First-principles data

| compound | space group | functional | result |
|---|---|---|---|
| Ni₂LaCaSb₂ | #194 | DFT (r2SCAN) | absorptive part of the interband relative permittivity at 0.5 eV 39; absorptive part of the interband relative permittivity at 0.75 eV 20; absorptive part of the interband relative permittivity at 1 eV 21; absorptive part of the interband relative permittivity at 1.25 eV 14; absorptive part of the interband relative permittivity at 1.5 eV 11; absorptive part of the interband relative permittivity at 2 eV 12 |
| AuCu3-type Sn₃Y | - | DFT (r2SCAN) | absorptive part of the interband relative permittivity at 3 eV 13; absorptive part of the interband relative permittivity at 5 eV 7.3 |
| Sn₃In₃Au₃Pd | #156 | DFT (r2SCAN) | absorptive part of the interband relative permittivity at 0.5 eV 77; absorptive part of the interband relative permittivity at 0.75 eV 53; absorptive part of the interband relative permittivity at 1 eV 45; absorptive part of the interband relative permittivity at 1.25 eV 46; absorptive part of the interband relative permittivity at 1.5 eV 37; absorptive part of the interband relative permittivity at 2 eV 27 |
| GaZn₂Cu₂ | #12 | DFT (r2SCAN) | absorptive part of the interband relative permittivity at 3 eV 8.9; absorptive part of the interband relative permittivity at 5 eV 6.9 |
| AlRhCoTi | #216 | DFT (r2SCAN) | absorptive part of the interband relative permittivity at 3 eV 27; absorptive part of the interband relative permittivity at 5 eV 10 |
| Ga₅InZn | #123 | DFT (r2SCAN) | absorptive part of the interband relative permittivity at 0.5 eV 171; absorptive part of the interband relative permittivity at 0.75 eV 105; absorptive part of the interband relative permittivity at 1 eV 93; absorptive part of the interband relative permittivity at 1.25 eV 70; absorptive part of the interband relative permittivity at 1.5 eV 53; absorptive part of the interband relative permittivity at 2 eV 24 |
| Bi₄Pd₃ | #12 | DFT (r2SCAN) | absorptive part of the interband relative permittivity at 3 eV 11; absorptive part of the interband relative permittivity at 5 eV 6.7 |
| Pt₄Ni₃Ta₂ | #12 | DFT (r2SCAN) | absorptive part of the interband relative permittivity at 3 eV 23; absorptive part of the interband relative permittivity at 5 eV 9.0 |
| BaPdAl3 | I4mm | DFT (r2SCAN) | absorptive part of the interband relative permittivity at 3 eV 9.1; absorptive part of the interband relative permittivity at 5 eV 6.4 |
| Pd₂NbTi | #123 | DFT (r2SCAN) | absorptive part of the interband relative permittivity at 3 eV 13; absorptive part of the interband relative permittivity at 5 eV 11 |
| BaPt2BiSb | P21/m | r2SCAN+rVV10 | absorptive part of the interband relative permittivity at 0.5 eV 52; absorptive part of the interband relative permittivity at 0.75 eV 33; absorptive part of the interband relative permittivity at 1 eV 25; absorptive part of the interband relative permittivity at 1.25 eV 21; absorptive part of the interband relative permittivity at 1.5 eV 16; absorptive part of the interband relative permittivity at 2 eV 12 |
| Zn₃Ba₂ | #63 | DFT (r2SCAN) | absorptive part of the interband relative permittivity at 0.5 eV 72; absorptive part of the interband relative permittivity at 0.75 eV 55; absorptive part of the interband relative permittivity at 1 eV 40; absorptive part of the interband relative permittivity at 1.25 eV 26; absorptive part of the interband relative permittivity at 1.5 eV 18; absorptive part of the interband relative permittivity at 2 eV 7.0 |